## TiGe (No. 63), element: Ge
PBEsol, harmonic, at constant volume results
vibrational heat capacity at 298 K from PBEsol harmonic phonon calculations: 45.4 J/(mol K)

## ZrZnInAl (No. 47), element: Zr
PBEsol, harmonic, at constant volume results
vibrational heat capacity at 298 K from PBEsol harmonic phonon calculations: 94.0 J/(mol K)